Simulation summary

La10Se19 (space group P42/n), Sb on Se's site, site 8g at 0.07 0.61 0.75, in the growth that favours it most by r2SCAN+rVV10 with HSE06 band edges => formation energy (EF = Eg/2) 0.65 eV
FePd5Sb (space group P4/mmm) by MACE-MPA-0 (machine-learned potential) => heat of formation -0.24 eV atom⁻¹
La3Te4 (space group I-43d) by PBEsol with spin–orbit coupling => ΔSC 0.36 meV, relative variation of the superconducting energy gap Δ 20 %, London penetration depth λL 120 nm, superconducting coherence length 82 nm, electronic specific heat coefficient γ including electron-phonon enhancement 26 mJ/(K² mol of formula units), Fermi-level density of states g(EF) summed over spin 0.95 per eV per atom
BaFe2N2 (space group Ibam), no spin by DFT (r2SCAN) => heat of formation -0.23 eV atom⁻¹
cubic ordered BaHf0.5Zr0.5O3 (space group Fm-3m) by DFT (r2SCAN) => maximum phonon wavenumber 808 cm-1, phonon band centre 280 cm-1, first-moment Debye temperature 537 K, width of the largest phonon bandgap 125 cm-1, energy of zero-point lattice vibrations 52.1 meV/atom, specific heat at constant volume at 298 K 0.325 J/g·K
orthorhombic BaGeSe3 (space group Cmce) by r2SCAN+rVV10 => averaged Ba self-IFC 45 N/m, averaged Ge self-IFC 214 N/m, averaged Se self-IFC 103 N/m
orthorhombic Ba(OCN)I (space group Pnma), positive charge carriers (holes) by HSE06 with spin–orbit coupling => highest power factor normalised by the relaxation time at room temperature 7.3 ×10¹⁰ W/(m K² s), highest power factor normalised by the relaxation time at 600 K 11 ×10¹⁰ W/(m K² s), highest power factor normalised by the relaxation time at 900 K 12 ×10¹⁰ W/(m K² s)
chalcopyrite silver gallium sulfide by DFT (r2SCAN) => heat of formation -0.64 eV atom⁻¹ [observed: formation enthalpy = -302.8 kJ/mol (298 K, EMF)]